Calculated properties

Compound	Space group	Case	Method	Remark	Result	measured
intermetallic Sr4AlSn3	Pmm2	-	r2SCAN	-	calculated energy gap including spin-orbit interaction 0.00 eV	-
Sr2OClF	C2/m	-	r2SCAN	-	energy above the hull (EAH) 76 meV per atom; cohesive energy per atom 5.00 eV/atom; mass per unit volume 3.67 g/cc	-
zirconium iron selenide (Zr6FeSe2)	P-62m	-	r2SCAN	-	iron site moment 1.63 μB	-
C14 CrBe2	-	-	r2SCAN	-	G-modulus 168 GPa; Young's modulus 346 GPa; Poisson coefficient 0.03; mass per unit volume 4.09 g/cc; K 123 GPa; universal anisotropy index (5G_V/GR + KV/KR − 6) 0.01	density 4.245 g/cm³ (X-ray density)
Ta2CrB2	P4/mbm	-	r2SCAN	-	calculated VBM–CBM gap 0.00 eV	-
Ag5MgSbO6	P-31c	-	r2SCAN	-	conduction-band effective mass 0.38 m_e	-
Si	Ia-3	+0.5% biaxial strain in the (111) plane	HSEsol	-	calculated VBM–CBM gap 0.00 eV	unstrained Si (BC8, Ia-3): band gap 0.03 eV (direct)
intermetallic RuPt8	I4/mmm	-	r2SCAN	-	reflectivity at 450 nm 70 %; reflectivity at 550 nm 75 %; reflectivity at 633 nm 76 %; reflectivity at 650 nm 77 %	-
intermetallic SrAuIn4	Pmma	-	r2SCAN	-	interband part of Im ε(ω) at a photon energy of 3 eV 9.8; interband part of Im ε(ω) at a photon energy of 5 eV 2.8	-
K2AuAsS4	P21/m	-	r2SCAN+rVV10	-	energy separation between the two highest valence bands 0.32 eV	-
platinum tin antimonide (Pt2SnSb)	P-6m2	-	r2SCAN	-	electric field gradient Vzz at Sn 6.59 ×10²¹ V/m²; EFG asymmetry (Sn) 0.00; electric field gradient Vzz at Sb 3.16 ×10²¹ V/m²; EFG asymmetry (Sb) 0.00; magnitude of the Sb quadrupole coupling constant 41.6 MHz; highest pure quadrupole resonance frequency of antimony 12.5 MHz	-
K2(HF)4(HF2)F	P2_1/c	-	r2SCAN	-	n-type DOS effective mass 0.60 m_e; effective density of states in the conduction band at 300 K 1.2e+19 cm^-3; energy separation to the next conduction band 1.47 eV; density of states effective mass of holes 28 m_e; NV (300 K) 3.8e+21 cm^-3; energy separation between the two highest valence bands 0.00 eV	-
WSeS	P-6m2	V_W defect, Wyckoff 1d, x = 1/3, y = 2/3, z = 0.5	HSE06	further charges may be stable	donor ionization energy (+/0) 1.03 eV; acceptor ionization energy (0/−) 0.86 eV; (0/−) defect level below the bottom of the conduction band 0.31 eV	-
CsTbS2	P63/mmc	-	r2SCAN	-	E_f -2.19 eV/atom	-
intermetallic Pt5Zn4In	P4/mmm	-	r2SCAN	-	reflectivity at 450 nm 44 %; reflectivity at 550 nm 53 %; reflectivity at 633 nm 59 %; reflectivity at 650 nm 60 %	-
Si2(CN2)N2	Aea2	W_i defect, chemical potential limit: equilibrium with host decomposition phases	r2SCAN with HSE06 band edges	further charges may be stable	E_form at the VBM (q = -2) 14.08 eV; E_form at the VBM (q = -3) 19.06 eV	-
Fe2Pd3Pt2	Cmmm	-	r2SCAN	-	PDOS(EF) of iron 3d orbitals per eV per atom of Fe 0.82; PDOS(EF) of palladium 4d orbitals per eV per atom of Pd 0.42; PDOS(EF) of platinum 5d orbitals per eV per atom of Pt 0.35	-
yttrium manganese iridium germanide (Y2MnIr4Ge3)	P-4m2	-	r2SCAN	-	largest sphere-integrated spin magnetic moment 3.53 μB	-
intermetallic Mn5Fe	P-62m	[11-20]–[1-100] shear strain: +3.38%	LDA	-	electronic DOS in a window of about ±0.2 eV centered on the Fermi energy 1.248 states/eV per atom	-
Ba3B2S6	C2/c	T/K = 300	r2SCAN+rVV10	-	cubic anharmonicity of the forces at classical thermal amplitudes as a percentage of the harmonic term 17; 4ph percentage of the scattering rate of heat-carrying modes 7; percentage contribution of tunneling to thermal conductivity 9	-
Li3Nb3MoRu4Ge4	R3m	temperature: 300	Boltzmann equation in PET-MAD, on a structure that the potential relaxed and DFT didn't	-	relative coherence contribution to the lattice thermal conductivity at 300 K (BTE, machine-learned potential) 2.12 %; 4ph share of the total scattering rate of heat-carrying phonons at 300 K (phonon BTE with an ML potential) 4.0 %; thermal-conductivity-weighted median phonon mean free path at 300 K from the BTE with a machine-learning interatomic potential 50.9 nm; BTE-calculated a-axis lattice thermal conductivity κL at T = 300 K using a machine learning potential (MLP) 14.52 W m-1 K-1; lattice thermal conductivity κb at 300 K from BTE calculations with an ML potential 14.52 W m-1 K-1; lattice thermal conductivity along [001] at 300 K obtained by solving the BTE with MLIP force constants 16.30 W m-1 K-1	-
ordered Pt3Si0.5Ge1.5	C2/m	-	PET-OMat-S (machine-learned potential)	-	transverse elastic wave velocity in the polycrystal 1.934 km s⁻¹; Debye temperature from elastic wave velocities 256.0 K	-
Bi2Sn2S5	P-3m1	-	HSE06+D3	-	calculated VBM–CBM gap 0.60 eV	-
calcium cobalt hafnium oxide (Ca2CoHfO6)	P2_1/c	-	r2SCAN+U	-	E_f -2.80 eV/atom	-